DFT results

## strontium hafnate (SrHfO3) in No. 63, hole transport
HSE06 with spin–orbit coupling results
Seebeck coefficient α for a doping density of 1e+18/cm³ at 600 K: 804 uV/K
Seebeck coefficient α for a doping density of 1e+19/cm³ at 600 K: 606 uV/K
Seebeck coefficient α for a doping density of 1e+20/cm³ at 600 K: 409 uV/K
Seebeck coefficient α for a doping density of 1e+21/cm³ at 600 K: 223 uV/K